First-principles data

compound; symmetry; functional; remark; result
Li8O2Br3Cl; Amm2; DFT (LDA); -; "unit cell volume 378.7 Å³; number of formula units Z 2"
Al3Cu2PdSc2Zr; #38; r2SCAN+SOC; doubtful: it relaxed to a cell whose proportions differ from the given one's by over 8%; "unit cell volume (18 atoms) 305.1 Å³; volume per atom 16.95 Å³"
Zr2CrRh; Cmmm; MACE-MPA-0 (machine-learned potential); -; unit cell volume (16 atoms) 279.5 Å³
BaP5Th4; #166; DFT-r2SCAN; -; "unit cell volume (hexagonal axes) 810.3 Å³; number of formula units Z 3; volume per atom 27.01 Å³"
MgCdInBi; Pmmm; mBEEF; -; "unit cell volume (4 atoms) 99.54 Å³; volume per atom 24.88 Å³"
Fe8NbW3; #156; DFT-r2SCAN; -; unit cell volume (Z = 1) 157.6 Å³
delta-tungsten mononitride; -; HISS; -; unit cell volume (Z = 1) 19.85 Å³
GeNbSc; #129; DFT-r2SCAN; -; "unit cell volume (6 atoms) 114.0 Å³; volume per atom 19.00 Å³"
NbSbV2; #40; DFT-r2SCAN; -; unit cell volume (Z = 4) 257.3 Å³
HfMgPt2Sr; #119; DFT-PBEsol; -; "unit cell volume 219.9 Å³; number of formula units Z 2"
Br2I2PbSn; #160; DFT (LDA); -; "unit cell volume (hexagonal axes) 630.6 Å³; number of atoms in the cell 18"
BrIn2N; #187; DFT (LDA); -; unit cell volume (8 atoms) 197.6 Å³